Task: estimate the MS0 result for Au substituting for Co (next to 6 Al and 6 Co) in TiCo2Al2 (R3m) (1 in 14).
Answer: DOS near EF (about ±0.4 eV) 0.637 states/eV per atom, spin polarization near the Fermi level -5.72 %, cell spin magnetic moment 18.4 μ_B and largest local magnetic moment (spin contribution) 1.533 μ_B

Q: What does HSE give for Bi3InS6 (P21/m)?
A: The calculated band gap Eg is 1.8 eV.

Task: estimate the r²SCAN result for the (120) surface of V4O7 (P-1).
Answer: surface energy 1.0 J/m^2

Q: What does r²SCAN give for cubic FeVSb (F-43m) (no spin)?
A: The average volume per atom is 16 Å³ per atom.

Q: What does r2SCAN+rVV10 give for a film of Nb4AlC3(0001) on LaNi2(100)?
A: The W_sep is 3.40 J/m^2, the smallest cross-interface atomic separation is 2.30 Å and the contact potential across the interface is 0.78 eV.

Task: estimate the r²SCAN result for YRuIn4 (Pmma).
Answer: calculated band gap Eg 0.0 eV

Q: What does r²SCAN give for the Mg-vacancy pair (Mg_Zn–V_Ga) in monoclinic ZnGaInO4 (P2/m) (an ordered alloy)?
A: The metastable (−1/−2) double acceptor level above the valence band is 0.57 eV and the metastable (−2/−3) triple acceptor level above the valence band is 0.97 eV.

Q: What does r2SCAN+rVV10 give for tetragonal Sc2Ba2Ge2O (I4/mmm)?
A: The αs (opaque sample) is 59 %, the luminous transmittance T_lum for a 10 nm thin film is 37 %, the hyperbolic bandwidth is 0.00 eV and the mean interband ε″ (800–2500 nm) is 15.

Task: estimate the r2SCAN+rVV10 result for monoclinic C5H7N5O2S (P21/c).
Answer: ΔHf -0.1 eV/atom

Task: estimate the r²SCAN result for tetragonal Ga4Cu4Pd4Ti2ZrHf (I-42m) (at 5 GPa).
Answer: average volume per atom 14 Å³ per atom

Q: What does r2SCAN shifted to the HSE06 gap give for orthorhombic MoRb2O4 (Pnma)?
A: The long-wavelength limit of the optical refractive index n∞ is 1.73, the ion-clamped dielectric constant is 3.00, the real refractive index (589 nm) is 1.76, the birefringence in the long-wavelength limit is 0.021, the birefringence at 589 nm is 0.022 and the Vd is 37.

Q: What does r²SCAN give for monoclinic CaGe4O9 (C2) (+0.5% biaxial strain in the (010) plane)?
A: The wavenumber of the lowest-lying optical phonon at the Brillouin zone centre (negative if imaginary) is 100.9 1/cm, the direction-averaged optical dielectric constant is 3.278 and the mean long-wavelength refractive index is 1.810.

Task: estimate the r²SCAN result for rhombohedral Pd2AgLiF6 (R3).
Answer: effective density of states in the valence band at 300 K 3e+21 per cm³, separation of the two highest valence bands in the VBM spin channel 0.00 eV and energy distance to the opposite-spin VBM 0.06 eV

Task: estimate the r2SCAN+rVV10 result for monoclinic Pb5Te6 (C2/m).
Answer: mass density 7.88 g/cm^3, decomposition energy (negative if stable) 114 meV/atom, cohesive energy of the solid 3.11 eV/atom and DOS(EF) 0.84 per eV per atom

Q: What does BEEF-vdW give for trigonal Pt3S2Se2Te2 (P3m1)?
A: The calculated band gap Eg is 0.0 eV.

Q: What does HSE give for LuAlO3 (P21/m)?
A: The calculated band gap Eg is 5.9 eV.

Q: What does r²SCAN give for CuAu-ordered CuInS2 (P-4m2)?
A: The modulus of rigidity (G) is 27 GPa and the modulus of elasticity is 73 GPa.

Q: What does LDA give for orthorhombic Pb3PtLa2 (Imm2)?
A: The DOS near EF (about ±0.2 eV) is 0.628 states/eV per atom.

Q: What does r²SCAN give for trigonal Ti6O (P-31m) (+3.6% uniaxial strain along [0001])?
A: The wavenumber of the lowest-lying optical phonon at the Brillouin zone centre (negative if imaginary) is 145.2 1/cm.

Q: What does r2SCAN+U give for orthorhombic MnLi5Br8 (Cmmm)?
A: The m*_DOS (electrons) is 5.8 m_0, the NC (300 K) is 3.5e+20 per cm³, the E(next same-spin CB) − E(lowest CB) is 2.92 eV, the effective mass of a hole (m*h) is 12 m_0, the density-of-states mass md* for holes is 9.6 m_0 and the effective density of states in the valence band at 300 K is 7.5e+20 per cm³.

Q: What does r²SCAN give for orthorhombic ordered Cd0.5Zn0.5S (Pmn21)?
A: The wavenumber of the lowest-lying optical phonon at the Brillouin zone centre (negative if imaginary) is 48.58 1/cm.

Q: What does r²SCAN give for CsPdAlF6 (Pnma)?
A: The formation energy relative to the convex hull is 0.0 meV/atom, the cohesive energy of the solid is 4.45 eV/atom and the mass density is 4.56 g/cm^3.

Q: What does r2SCAN+rVV10 shifted to the HSE06 gap give for K2CdBrCl3 (Immm)?
A: The long-wavelength limit of the optical refractive index n∞ is 1.67, the ion-clamped dielectric constant is 2.79, the real refractive index (589 nm) is 1.70, the birefringence in the long-wavelength limit is 0.026, the birefringence at 589 nm is 0.030 and the Vd is 34.

Q: What does r2SCAN+rVV10 give for GeSiSe3 (P-31m)?
A: The real part of the relative permittivity at 633 nm is 11 and the imaginary permittivity ε″ at 633 nm is 5.9.

Q: What does HSE give for the (201) tetragonal NiMg7O8 surface (P4/mmm) (top layer Mg2O2, then Mg2O2 and MgNiO2, from the bulk band edges)?
A: The surface ionisation energy is 5.8 eV.

Q: What does r2SCAN+rVV10 give for Rb2La2PaSe6 (C2/m)?
A: The Pa magnetic moment is 0.96 μ_B.

Q: What does HISS give for the (100) tetragonal PdRb2H4 surface (P42/mnm) (14.5 Å film)?
A: The surface electron affinity is 1.1 eV.

Q: What does r2SCAN+rVV10 shifted to the HSE06 gap give for BiCuP2Se6 (R-3)?
A: The long-wavelength limit of the optical refractive index n∞ is 3.01, the ion-clamped dielectric constant is 9.08, the real refractive index (589 nm) is 3.47, the birefringence in the long-wavelength limit is 0.479, the birefringence at 589 nm is 0.660 and the direct-transition absorption onset at α = 1 × 10⁴ cm⁻¹ is 2.33 eV.

Task: estimate the r²SCAN result for Ti4GaAs (P4/mcc).
Answer: modulus of rigidity (G) 92.1 GPa, modulus of elasticity 225 GPa, Poisson ratio 0.22, mass density 5.76 g/cm^3, modulus of hydrostatic compression 134 GPa and universal anisotropy index A^U 0.17

Task: estimate the r²SCAN result for tetragonal Al3CuP2Se2 (P-4m2).
Answer: effective mass of electrons 0.46 m_0

Task: estimate the r²SCAN result for monoclinic GaBi3Sb2O11 (Pc).
Answer: calculated Eg (direct) 3.51 eV and calculated band gap including spin-orbit coupling 3.11 eV

Q: What does r²SCAN give for tetragonal FeYSi (P4/nmm)?
A: The B0 is 95 GPa.